DFT results

a learned potential, quasi-harmonic to first order, on a structure that the potential relaxed and DFT didn't run on ZnAlPS (R3m, no. 160) finished: thermal expansion along c at 300 K by a learned potential = 5.1 10⁻⁶/K